Calculated properties

Q: What does rVV10 give for ScBi3Se6 [R3m]?
A: The cell volume (hexagonal axes, Z = 3) is 861.1 Å³.

Q: What does DFT-PBEsol give for Zr2Al3 [Fdd2]?
A: The unit cell volume (40 atoms) is 732.6 Å³.

Task: estimate the RPBE+D3 result for MgLiBi [P4/nmm].
Answer: volume of the conventional unit cell (6 atoms) 138.2 Å³

Q: What does r²SCAN+U give for PtTiF4 [P-1]?
A: The cell volume (Z = 12) is 937.4 Å³ and the volume per atom is 13.02 Å³.

Task: estimate the DFT (r2SCAN) result for sodium metavanadate [Cmcm].
Answer: unit cell volume (Z = 4) 292.6 Å³

Task: estimate the PET-MAD-S 1.6 (machine-learned potential) result for ZrSnGeSi3N8 [R3m].
Answer: cell volume (hexagonal axes) 430.4 Å³, number of atoms in the cell 42 and volume per atom 10.25 Å³

Task: estimate the PET-OMat-S (machine-learned potential) result for Ca3Hg3As2P [P-6].
Answer: volume of the unit cell 217.0 Å³ and number of formula units Z 1

Q: What does r²SCAN+U give for Y4Mo4O11 [Pbam]?
A: The unit cell volume is 1000 Å³ and the number of formula units Z is 4.

Q: What does r²SCAN0 give for Ag8Bi7ScF32 [I4/mmm]?
A: The cell volume (Z = 2) is 1414 Å³.

Task: estimate the PET-OMat-S (machine-learned potential) result for MnTe2 [Pa-3].
Answer: unit cell volume 257.5 Å³ and number of formula units Z 4

Task: estimate the EAM (force field) result for Co5NiPt2 [Amm2].
Answer: unit cell volume 189.4 Å³, number of formula units Z 2 and volume per atom 11.83 Å³

Q: What does DFT-PBE give for Ta3Co [I4/mcm]?
A: The unit-cell volume is 535.0 Å³ and the number of atoms in the cell is 32.